With r²SCAN, we obtain for CaNiGeSi (Cmcm) a 3d-projected local density of states at the Fermi level per eV per calcium atom of 0.27, a 3d-projected local density of states at the Fermi level per eV per nickel atom of 0.44, a 4s-projected local density of states at the Fermi level per eV per germanium atom of 0.037, a 4p-projected local density of states at the Fermi level per eV per germanium atom of 0.30 and a 3p-projected local density of states at the Fermi level per eV per silicon atom of 0.33. Calculations on FeCoAlSi (No. 216) with r²SCAN yield a n(Fe 3d) per atom summed over filled states of 7.2, a band center ε_3d − E_F of occupied Fe states of -2.10 eV, a n(Co 3d) per atom summed over filled states of 8.1, a band center ε_3d − E_F of occupied Co states of -2.50 eV, a n(Al 3p) per atom summed over filled states of 2.3 and a band center ε_3p − E_F of occupied Al states of -5.43 eV.